Calculated properties

compound & symmetry & case & theory & remark & result & lab value \\
\hline
WSi2N4 & R3m & - & DD-r2SCANH with spin-orbit coupling & - & computed energy band gap 2.84 eV & - \\
PZT 50/50 (Pb2ZrTiO6) & P4/mmm & started as Pmmm & DFT (PBEsol) & - & relative energy E_rel (reference: P4/mmm structure) 0.00 meV per atom & - \\
MnNa5S4 & P-42m & - & DFT (r2SCAN) & - & atomic volume 23.6 A^3/atom & - \\
Lu5Sr2As5 & I4/mmm & - & r2SCAN+rVV10 & - & E_form -1.39 eV per atom & - \\
MoCoAgCu & F-43m & - & DFT (PBEsol) & - & incompressibility 204 GPa & - \\
AuLi2H2 & I4/mmm & - & DFT (r2SCAN) & - & E_form -0.32 eV per atom & - \\
SiGe & P-6m2 & +1.2% biaxial strain in the (0001) plane & DFT-LDA & - & E_strain 3.902 meV per atom; direction-averaged in-plane stress σip (positive for tension) 2.476 GPa & - \\
TiRhRuTa & P4mm & - & DFT (PBEsol) & - & E_form -0.55 eV per atom & - \\
AlB2-type TaB2 & P6/mmm & - & DFT (PBEsol) & - & mass per unit volume 12.39 g cm⁻³; average nearest-neighbor distance 1.997 Å; lattice parameter a 3.087 Å; c lattice constant 3.291 Å; mean bond length between the Ta site and its 12 nearest neighbours 2.426 Å & density 12.38 g/cm³, a = 3.088 Å (AlB2 type, X-ray diffraction) \\
Mo3Nb2Ti2Hf2 & I4/mmm & - & DFT (PBE) & - & incompressibility 145 GPa & - \\
aluminum nitride (AlN) & - & - & DFT (PBEsol) & - & elastic modulus C33 357.4 GPa; elastic modulus C44 110.8 GPa; Poisson's ratio (Voigt–Reuss–Hill average) 0.253; theoretical Vickers hardness (Hv, empirical model) 18.02 GPa; polycrystalline P-wave velocity 10.54 km s⁻¹; transverse wave speed cT in a polycrystalline solid 6.061 km s⁻¹ & C33 388.5 GPa (single crystal, ultrasonic pulse-echo), C44 118 GPa (hexagonal, single crystal, 298 K), Poisson's ratio 0.238 (ceramic, hot pressed, 1% porosity), Knoop hardness 1230 kgf/mm², or 12.06 GPa (hexagonal, load 1 kgf), longitudinal speed of sound 11 km/s, transverse speed of sound 6333 m/s, or 6.333 km/s (wurtzite) \\
MnFe2 & I4/mmm & - & DFT (r2SCAN) & - & E_form 0.10 eV per atom & - \\
PdCd4 & Im-3m & - & DFT (r2SCAN) & - & atomic volume 24.0 A^3/atom & - \\
Mn2YLaO6 & R3 & - & DFT (r2SCAN) & - & maximum on-site magnetic moment 3.53 μ_B; μ0M 0.80 T; Fermi-level spin polarization magnitude 100 %; energy of the lowest non-ferromagnetic order relative to the ferromagnetic state 26 meV per magnetic atom & - \\
B2 HgLu & - & - & DFT (PBEsol) & without LO-TO splitting & top zone-centre optical mode 87 1/cm & - \\
strontium yttrium tantalate (Sr2YTaO6) & R-3 & - & DFT (r2SCAN) & - & ion-clamped dielectric constant (r²SCAN) 4.04 & - \\
Zr2ScB6 & R-3m & - & PET-OMAD-S (machine-learned potential) & - & E_form -1.04 eV per atom & - \\
CaSiAs2 & I-42d & - & hybrid DFT (HSE06) & - & computed energy band gap 1.47 eV & - \\
Y2BiAs & P4/mmm & - & DFT (PBEsol) & doubtful: differences from other cells or methods may come from unequal k-meshes, smearings or other settings & linear CTE α_avg (300 K) 12.22 ppm/K; Grüneisen coefficient at a temperature of 300 K 1.715 & - \\
CuYLi2As2 & P3m1 & - & DFT (r2SCAN) & - & mass per unit volume 5.25 g cm⁻³; signed distance to the hull of all other phases (positive above) -4 meV per atom; cohesive energy 3.82 eV per atom & - \\
GaAsO4 & P-421m & - & r2SCAN+rVV10 & - & mass per unit volume 6.14 g cm⁻³; cohesive energy 4.60 eV per atom & GaAsO4 (hexagonal, P3121): density 4.2 g/cm³ (calculated from X-ray cell) \\
IrCoMnSi & P42/mmc & - & DFT (r2SCAN) & - & atomic volume 12.4 A^3/atom & - \\
Pd2BiLiO4 & P4/nmm & temperature: 300 & Boltzmann equation in PET-MAD, on a structure that the potential relaxed and DFT didn't & - & direction-averaged lattice thermal conductivity at 300 K from the phonon BTE with a machine-learning interatomic potential 10.64 W/(m·K); MLIP-BTE lattice thermal conductivity κL in the best-conducting direction at 300 K 13.49 W/(m·K); min. principal κL (300 K, BTE, MLIP) 4.95 W/(m·K); highest-to-lowest directional ratio of lattice thermal conductivity κl at 300 K obtained by solving the BTE with a machine learning potential (MLP) 2.72; orientation-averaged phonon thermal conductivity at 300 K excluding phonon-isotope scattering (BTE with MLIP force constants) 11.14 W/(m·K); mean relative phonon linewidth at 300 K (BTE, machine-learning potential) 0.9 % & - \\
silane (SiH4) & P21/c & - & DFT (r2SCAN) & - & atomic volume 13.8 A^3/atom & - \\